Computed values

| Crystal | Symmetry | System | Theory | Remark | Result |
|---|---|---|---|---|---|
| tetragonal Rb$_5$CuO$_2$Te | P4/mmm, #123 | - | r2SCAN+rVV10 | - | electrons per atom (filled shells, Te 5s) 1.8; band centre from the valence band top (filled shells, Te 5s) -9.97 eV; electrons per atom (filled shells, Te 5p) 5.3; band centre from the valence band top (filled shells, Te 5p) -1.63 eV |
| Sc2HfPt9 | P4/mmm | - | DFT (r2SCAN) | - | interband ε2 (3 eV) 33; interband ε2 (5 eV) 9.2 |
| orthorhombic La$_2$Ni$_9$Ge | Cmmm, #65 | - | DFT (r2SCAN) | - | resistivity times mean free path along worst axis 22.7 ×10⁻¹⁶ Ω m²; spin polarisation of current 2 % |
| orthorhombic BaCe$_2$O$_4$ | Pnma, #62 | - | r2SCAN+U and HSE06 | - | static dielectric constant 23.6 |
| SiGe3S4Se4 | P1 | - | DFT (PBEsol) | - | formation energy -0.35 eV/atom |
| LaOS | Cmce | - | DFT (r2SCAN) | - | strongest Raman line 482 cm-1; strongest Raman line percent of area 45; strongest Raman line efficiency 890 ×10⁻⁹ per cm per sr; total Raman efficiency 2000 ×10⁻⁹ per cm per sr; mean electronic permittivity 5.32 |
| hexagonal Sc$_2$(HPO$_3$)$_3$ | P6$_3$/m, #176 | - | DFT (r2SCAN) | - | mean phonon frequency (Sc) 286 cm-1; mean phonon frequency (H) 1447 cm-1; mean phonon frequency (P) 592 cm-1; mean phonon frequency (O) 482 cm-1 |
| cubic Cs$_2$KMnF$_6$ | - | - | r2SCAN+U, at 300 K with vibrations | - | volume 19.0 Å³/atom |
| rhombohedral double perovskite Ba$_2$BiSbO$_6$ | - | Sn on the Bi site | r2SCAN with HSE06 band edges | - | zero phonon line (hole capture at charge -1) 2.00 eV; relaxation energy (hole capture at charge -1) 0.83 eV; mean phonon energy (hole capture at charge -1) 56 meV; lower bound on the Huang Rhys factor (hole capture at charge -1) 14.8; emission peak if radiative (hole capture at charge -1) 1.17 eV |
| Ba2PdIn2 | C2/m | - | DFT (r2SCAN) | - | states at the Fermi level per eV per atom of its element (Ba 5d) 0.62; states at the Fermi level per eV per atom of its element (Pd 4d) 0.22; states at the Fermi level per eV per atom of its element (In 5s) 0.043; states at the Fermi level per eV per atom of its element (In 5p) 0.92 |
| yttrium aluminum garnet (Y$_3$Al$_5$O$_{12}$) | - | La on the Y site, optimal growth conditions for forming the defect | r2SCAN with HSE06 band edges | further charges may be stable | formation energy with Fermi level in mid gap 0.65 eV |
| film of YGa$_2$(10$\bar{1}$1) (P6/mmm) on Si$_3$N$_4$(10$\bar{1}$0) (P31c) | - | - | r2SCAN+rVV10 | - | shortest distance across 1.87 Å; interface dipole -0.26 eV |
| tetragonal MgGeN$_2$ | I$\bar{4}$2d, #122 | self-trapped electron | DFT (r2SCAN) | no self-trapped carrier was found | trapping energy 0.00 eV |
| tetragonal Ba$_3$Ti$_2$O$_6$ | I4/mmm, #139 | - | hybrid DFT (HSE06) | - | sizes of the largest moments within atomic spheres (Ti) 0.29 μB |
| tetragonal Ho$_3$Ga$_2$ | I4/mcm, #140 | - | DFT (r2SCAN) | - | energy above hull 0.0 meV/atom; density 8.64 g/cm³ |
| GaPSe4 | C2/c | - | r2SCAN+rVV10 | - | mean Bader charge (Ga) 1.10 e; mean Bader charge (P) 0.51 e; mean Bader charge (Se) -0.40 e |
| orthorhombic Fr$_3$TcO$_4$ | Pmn2$_1$, #31 | - | hybrid DFT (HSE06) | - | calculated band gap 1.52 eV |
| orthorhombic SrVO$_3$Cl | Pnma, #62 | - | DFT (r2SCAN) | - | quadrupole coupling size (V) 2.33 MHz; highest NQR line (V) 0.470 MHz; field gradient Vzz (Cl) -1.11 ×10²¹ V/m²; field gradient's asymmetry (Cl) 0.43; quadrupole coupling size (Cl) 2.19 MHz; highest NQR line (Cl) 1.13 MHz |
| tetragonal La$_2$PdAl$_7$ | P$\bar{4}$m2, #115 | - | DFT (r2SCAN) | - | resistivity times mean free path along worst axis 51.1 ×10⁻¹⁶ Ω m² |
| tetragonal TbCoGa$_5$ | P4/mmm, #123 | - | DFT (r2SCAN) | - | wavelength (dip in reflectance) 620 nm; reflectance (dip in reflectance) 51 % |
| rhombohedral Tl$_8$SeI$_3$Cl$_3$ | R$\bar{3}$m, #166 | - | r2SCAN+rVV10 | - | mean Bader basin volume (Tl) 34.7 Å³; mean Bader basin volume (Se) 36.2 Å³; mean Bader basin volume (I) 48.9 Å³; mean Bader basin volume (Cl) 31.8 Å³ |
| PaB2C | R-3m | - | DFT (r2SCAN) | - | bulk modulus 213 GPa |
| triclinic C$_6$H$_5$IN$_2$ | P$\bar{1}$, #2 | - | rVV10 | doubtful | hole mass (harmonic mean over directions) 2.878 m_e |
| monoclinic PbHgCl$_4$ | C2/c, #15 | - | r2SCAN+rVV10 | - | electron mass (normal to the ab plane) 0.44 m_e; electron mass (along a) 1.3 m_e; electron mass (along b) 1.4 m_e |
| MgMn2AuN (magnesium manganese gold nitride) | P4/mmm | - | r2SCAN+SOC | - | orbital moments (spins along a, Mn) -0.007 μB |
| LaMnO4 | P21/c | at 300 K | r2SCAN+U | - | cubic forces at classical thermal displacements percent of harmonic 17; four phonon percent of heat carrying phonons scattering 11; tunnelling percent of conductivity 18 |
| hexagonal LaGaSi | P6$_3$/mmc, #194 | - | DFT (r2SCAN) | - | colour CIELAB (L*) 76; colour CIELAB (a*) 3; colour CIELAB (b*) 10; colour CIELAB (C*) 10 |
| triclinic AgTe$_2$Se$_4$ | P$\bar{1}$, #2 | - | r2SCAN+rVV10 | metallic, and in good metals electrons carry most of the heat | bulk over shear modulus 2.73; longitudinal sound speed 3.11 km/s; transverse sound speed 1.54 km/s; mean sound speed 1.73 km/s; Debye temperature 172 K; minimum lattice thermal conductivity 0.39 W/(m K) |
| monoclinic K$_3$Ca$_2$RuO$_6$ | C2/m, #12 | - | DFT (r2SCAN) | - | hole mass (along a) 3.0 m_e |
| triclinic Mn$_6$O$_7$F$_5$ | P1, #1 | - | r2SCAN+U | - | volume 10.6 Å³/atom |
| monoclinic Ba$_3$SrPb$_2$S$_8$ | C2, #5 | - | DFT (r2SCAN) | - | lowest optical phonon at the zone centre (negative if imaginary) 48.50 cm⁻¹; mean electronic relative permittivity 5.479; long-wavelength refractive index (mean over directions) 2.341 |
| triclinic C$_{32}$H$_{26}$O$_2$ | P$\bar{1}$, #2 | - | r2SCAN+rVV10 | - | electrons per atom (filled shells, C 2p) 2.8; band centre from the valence band top (filled shells, C 2p) -5.49 eV; electrons per atom (filled shells, H 1s) 0.7; band centre from the valence band top (filled shells, H 1s) -6.42 eV; electrons per atom (filled shells, O 2p) 4.1; band centre from the valence band top (filled shells, O 2p) -5.40 eV |